{"formula": "Nb2Co12P7", "sg": "P-6", "xc": "r2SCAN meta-GGA", "ρλ along the worst axis [×10⁻¹⁶ Ω m²]": 91.6, "current spin polarisation P [%]": 44}